1. LuVO3 perovskite: DFT (r2SCAN) unit cell volume 217.7 Å³, number of formula units Z 4
2. rhombohedral La2CoSn intermetallic in R3m: DFT (LDA) unit cell volume (hexagonal axes) 277.2 Å³, number of formula units Z 3
3. orthorhombic Ta2TiGe (tantalum titanium germanide) in Cmcm: DFT (r2SCAN) unit-cell volume 265.2 Å³, number of formula units Z 4, volume per atom 16.57 Å³
4. Mg5STe3Se in Cm: PET-MAD-S 1.6 (machine-learned potential) conventional cell volume 593.4 Å³, number of formula units Z 2, volume per atom 29.67 Å³
5. monoclinic Cd3 Hg2 Se3 Te2 in Cm: HISS+SOC unit cell volume (20 atoms) 615.0 Å³
6. orthorhombic Al1 Ga1 N1 P1 in Pmc21: DFT (PBEsol) unit-cell volume (Z = 2) 120.4 Å³, volume per atom 15.04 Å³
7. monoclinic Bi2MnSnS6 (bismuth manganese tin sulfide) in C2/m: r²SCAN+rVV10 volume of the unit cell 439.2 Å³, number of atoms in the cell 20, volume per atom 21.96 Å³
8. tetragonal Li2HgTe2 (lithium mercury telluride) in I4/mmm: DFT (r2SCAN) cell volume (Z = 2) 304.6 Å³
9. hexagonal Ba1 O1 Te1 Zn1 in P63mc: r²SCAN+D3(BJ) unit-cell volume (8 atoms) 203.6 Å³, volume per atom 25.46 Å³
10. Ge2As2S5 in P-3m1: DFT (LDA) unit-cell volume (Z = 1) 169.7 Å³
11. monoclinic As1 P1 Pd1 in Cc: r²SCAN+rVV10 unit cell volume 217.6 Å³, number of atoms in the cell 12
12. tetragonal ordered Cd0.6Hg0.4S in I-4m2: DFT (PBEsol) volume of the unit cell 499.3 Å³, number of atoms in the cell 20, volume per atom 24.97 Å³
13. orthorhombic Li2Ca2O3 (lithium calcium oxide) in Immm: DFT (r2SCAN) conventional cell volume (Z = 2) 167.6 Å³
14. triclinic ordered MgSb1.25As0.75 in P1: DFT (r2SCAN) volume of the unit cell 387.4 Å³, number of atoms in the cell 12
15. NaK3TiS4 in P-43m: DFT (PBEsol) unit-cell volume 390.0 Å³, number of formula units Z 1
16. orthorhombic bismuth selenite in Pnma: DFT (r2SCAN) volume of the unit cell 881.4 Å³, number of atoms in the cell 56